compound & symmetry & functional & remark & result \\
\hline
GaN4 & P-1 & DFT (PBEsol) & doubtful: two programs disagree under PBEsol & cell volume V (Z = 1) 65.29 Å³ \\
LaC2 & Fm-3m & MACE-MPA-0 (machine-learned potential) & - & cell volume 210.4 Å³; number of formula units Z 4; volume per atom 17.53 Å³ \\